When Ti4WIr3 in P4/mmm, #123 is calculated with r²SCAN, the mean interband ε2 from 800 to 2500 nm is 41.
When BaBi4Cu3O12 in Im-3, #204 is calculated with r2SCAN+U, the magnetic moment is 0.00 μB/atom.
When RuCo5 in Cmmm, #65 is calculated with r²SCAN, the lowest optical phonon at the zone centre (negative if imaginary) is 153.1 cm⁻¹.
When Ag on Zn's site next to In on Zn's site in wurtzite ZnO in P63mc is calculated with PBE0, the binding energy (positive if they attract) (Ag_Zn(0) + In_Zn(+1) → Ag_Zn–In_Zn(+1)) is 0.14 eV and the binding energy (positive if they attract) (Ag_Zn(-1) + In_Zn(+1) → Ag_Zn–In_Zn(0)) is 0.51 eV.
When oxygen incorporated on the sulfur sublattice (O(S)) in antimony trisulfide (Sb2S3) in C2/m, #12 (site 4i at 0.29 0 0.37, in the growth that favours it most) is calculated with r2SCAN+rVV10 with HSE06 band edges (remark: further charges may be stable), the formation energy with Fermi level in mid gap is 0.68 eV.
When Pd2RhS2 in Ibam, #72 is calculated with r²SCAN, the interband ε2 (0.5 eV) is 26, the interband ε2 (0.75 eV) is 28, the interband ε2 (1 eV) is 33, the interband ε2 (1.25 eV) is 28, the interband ε2 (1.5 eV) is 26 and the interband ε2 (2 eV) is 23.
When NaZn(CO3)(OH) in Pc, #7 (at 300 K) is calculated with r²SCAN, the lattice thermal conductivity (b) is 1.1 W/(m K) and the lattice thermal conductivity (c) is 1.4 W/(m K).
We ran r²SCAN on a neutral Te-on-S antisite in La2ScTe2S2 in I4/mmm (35-atom cell) and found that its density of states within about 0.4 eV of the Fermi level is 0.685 states/eV per atom.
When Eu on ZnS(110) is calculated with r²SCAN, the interface energy is -4.09 J/m².
When Y2Ir2Ga in C2/c is calculated with r²SCAN, the elastic constant (C44) is 31.9 GPa, the elastic constant (C55) is 40.9 GPa, the elastic constant (C66) is 40.8 GPa, the elastic constant (C15) is -21.1 GPa, the elastic constant (C25) is 12.6 GPa and the elastic constant (C35) is 0.0 GPa.
When InV4NiSe8 in F-43m, #216 is calculated with PET-OMat-S (machine-learned potential), the longitudinal speed of sound in a polycrystal is 3.924 km/s, the transverse speed of sound in a polycrystal is 2.095 km/s and the elastic Debye temperature is 251.7 K.
When SrGaS3 in C2 is calculated with r2SCAN+rVV10, the magnetic moment is 0.00 μB/atom.